{"formula": "cesium hexafluorouranate(V)", "sg": "R-3, No. 148", "xc": "DFT-HSE06", "calculated band gap [eV]": 4.3}
{"formula": "Sc3PTe2", "sg": "C2/m, No. 12", "xc": "DFT-HSE06", "calculated band gap [eV]": 0.0}
{"formula": "PtAgC4N4", "sg": "Cmcm", "xc": "rVV10", "calculated band gap [eV]": 0.0}
{"formula": "Cu2ZnSnO4", "sg": "P-1", "case": "C2/m order", "xc": "DFT-HSE06", "calculated band gap [eV]": 1.8}
{"formula": "dititanium carbide", "sg": "Cmcm, No. 63", "case": "on the lattice of Ti2O", "xc": "HISS", "calculated band gap [eV]": 0.0}
{"formula": "CaLu2O4", "sg": "Cmcm, No. 63", "xc": "DFT-r2SCAN", "calculated band gap [eV]": 3.5}
{"formula": "Cs4Pa3NpS12", "sg": "Im-3m", "xc": "DFT-HSE06", "calculated band gap [eV]": 0.8}
{"formula": "BaSr2Ga2Si2", "sg": "Immm, No. 71", "xc": "DFT-HSE06", "calculated band gap [eV]": 0.0}
{"formula": "C6H6Se4", "sg": "P21", "case": "at 1.5 GPa", "xc": "HSE06+D3", "calculated band gap [eV]": 1.5}
{"formula": "C11H8IN3O", "sg": "P-1, No. 2", "xc": "DFT-HSE06", "calculated band gap [eV]": 3.0}
{"formula": "barium magnesium tantalate", "sg": "P-3m1, No. 164", "xc": "B3LYP", "calculated band gap [eV]": 5.2}
{"formula": "AgCuGa2Te3Se", "sg": "Cm, No. 8", "xc": "DFT-PBEsol", "calculated band gap [eV]": 0.0}
{"formula": "ordered ZnTe0.5Se0.5", "sg": "R3m, No. 160", "xc": "DD-RSH-CAM with spin-orbit coupling", "calculated band gap [eV]": 1.7, "observed": "ZnTe0.5Se0.5 (alloy, F-43m): band gap = 2.12 eV"}
{"formula": "chalcopyrite silver gallium sulfide", "xc": "DD-r²SCANH with spin-orbit coupling", "calculated band gap [eV]": 2.6, "observed": "band gap = 2.7 eV (300 K, thermal gap)"}
{"formula": "NaInZrSe3", "sg": "P2_1/m, No. 11", "case": "on the lattice of AgInZrSe3", "xc": "DFT-HSE06", "calculated band gap [eV]": 1.2}
{"formula": "GaCrV2O6", "sg": "R3, No. 146", "xc": "r²SCAN+U", "calculated band gap [eV]": 1.1}
{"formula": "LiInOF2", "sg": "Pnma, No. 62", "xc": "DFT-HSE06", "calculated band gap [eV]": 4.6}
{"formula": "ordered Ta0.5Nb0.5PtAu4", "sg": "C2/m, No. 12", "xc": "HISS", "calculated band gap [eV]": 0.0}
{"formula": "Hf4NiAs", "sg": "P4/mcc, No. 124", "xc": "DFT-HSE06", "calculated band gap [eV]": 0.0}
{"formula": "AlBiSbInO6", "sg": "R3, No. 146", "case": "at 2 GPa", "xc": "GW (G0W0 from HSE06)", "calculated band gap [eV]": 4.6}
{"formula": "TiTaN2", "sg": "Pmmn, No. 59", "case": "on the lattice of TiMoN2", "xc": "DFT-PBEsol", "calculated band gap [eV]": 0.0}
{"formula": "ordered Sc0.625Ga0.375N", "sg": "R-3m, No. 166", "xc": "DFT-HSE06", "calculated band gap [eV]": 2.0}
{"formula": "LaO2", "sg": "P-1, No. 2", "xc": "r²SCAN+SOC", "calculated band gap [eV]": 0.0}
{"formula": "Fe4Ni3Pd", "sg": "Pmma", "xc": "DFT-HSE06", "calculated band gap [eV]": 0.0}